{"compound": "orthorhombic YPd5Sn2", "space_group": "Immm, #71", "method": "r2SCAN", "shear modulus [GPa]": 33.6, "Young's modulus [GPa]": 92.6, "Poisson ratio": 0.38, "density [g/cm³]": 9.42, "hydrostatic bulk modulus [GPa]": 124, "universal anisotropy index": 1.0}
{"compound": "tetragonal Sr2PdIn8", "space_group": "P4/mmm, #123", "method": "r2SCAN", "shear modulus [GPa]": 27.0, "Young's modulus [GPa]": 67.8, "Poisson ratio": 0.26, "density [g/cm³]": 6.95, "hydrostatic bulk modulus [GPa]": 46.2, "universal anisotropy index": 0.03}
{"compound": "tetragonal Sr4Bi2O", "space_group": "I4/mmm, #139", "method": "r2SCAN+rVV10", "shear modulus [GPa]": 30, "Young's modulus [GPa]": 72}
{"compound": "hexagonal Ti3NbAl3", "space_group": "P63/m, #176", "method": "r2SCAN", "shear modulus [GPa]": 72.7, "Young's modulus [GPa]": 184, "Poisson ratio": 0.27, "density [g/cm³]": 4.61, "hydrostatic bulk modulus [GPa]": 131, "universal anisotropy index": 0.03}
{"compound": "hexagonal MgAlB4", "space_group": "P6/mmm, #191", "method": "r2SCAN", "shear modulus [GPa]": 142, "Young's modulus [GPa]": 338, "Poisson ratio": 0.18, "density [g/cm³]": 2.94, "hydrostatic bulk modulus [GPa]": 174, "universal anisotropy index": 2.8}
{"compound": "β-MnGa2S4", "method": "r2SCAN", "shear modulus [GPa]": 24, "Young's modulus [GPa]": 61}
{"compound": "orthorhombic Pd5In2Al", "space_group": "Pbam, #55", "method": "r2SCAN", "shear modulus [GPa]": 44, "Young's modulus [GPa]": 120}
{"compound": "NiNb2O6", "space_group": "P321", "method": "r2SCAN+U", "shear modulus [GPa]": 93.6, "Young's modulus [GPa]": 243, "Poisson ratio": 0.30, "density [g/cm³]": 5.71, "hydrostatic bulk modulus [GPa]": 198, "universal anisotropy index": 0.12}